Simulation summary

orthorhombic Ir3Zn (Pmmm) was studied in HISS, where its lowest q = 0 optical phonon frequency ν_opt (minus sign if imaginary) equals 125.2 1/cm.
Fe5NiGa2 (I4/mmm) was studied in GGA-PBEsol (remark: doubtful: the cell and its end members may not have kept one structure), where its alloy formation enthalpy from the Pm-3m parent compounds Fe3Ga and Ni3Ga equals 12.40 meV atom⁻¹.